Calculated properties

According to mBEEF, TiRhCo2 in P4/mmm, no. 123 (remark: doubtful: a missing or small moment may come from starting with too little spin, or none) has a unit cell volume (Z = 1) of 47.87 Å³.
According to DFT-PBEsol, CsAuTe3 in C2/c, no. 15 has a conventional cell volume (Z = 4) of 720.1 Å³.
According to DFT-PBE, Hf2ZrSnO8 in Pmm2, no. 25 has a unit cell volume (12 atoms) of 138.3 Å³.
At the HSEsol level, ZrAl4C4 in P-3m1, no. 164 shows a unit cell volume (9 atoms) of 104.4 Å³ and a volume per atom of 11.60 Å³.
At the rev-vdW-DF2 level, NiZnPBr in R3m, no. 160 shows a volume of the conventional unit cell (hexagonal axes, Z = 3) of 203.9 Å³.
According to DFT-HSE06, Mg6TiO8 in C2/m has a unit cell volume (150 atoms) of 1484 Å³ and a volume per atom of 9.890 Å³.
At the DFT-PBEsol level, NiPt2 in P-3m1, no. 164 shows a unit-cell volume (Z = 1) of 41.19 Å³ and a volume per atom of 13.73 Å³.
According to DFT-PBEsol, ZnCdO2 in Cm has a unit cell volume of 329.9 Å³, a number of formula units Z of 6 and a volume per atom of 13.74 Å³.
At the DFT (LDA) level, Ti4RhCu3 in P4mm, no. 99 shows a unit cell volume of 108.9 Å³ and a number of formula units Z of 1.
At the DFT-r2SCAN level, CoCu3 in C2/m, no. 12 shows a unit cell volume of 91.43 Å³, a number of formula units Z of 2 and a volume per atom of 11.43 Å³.
At the DFT-r2SCAN level, MgIn2Te4 (magnesium indium telluride) in I-42m, no. 121 shows a volume of the unit cell of 504.2 Å³ and a number of formula units Z of 2.
At the MACE-MPA-0 (machine-learned potential) level, BAl2As3 in P3m1 shows a unit-cell volume (Z = 1) of 122.9 Å³ and a volume per atom of 20.48 Å³.